- MnW3O12 in P-1, element: O, face: (0 0 1): r²SCAN+U surface oxygen vacancy formation energy -1.13 eV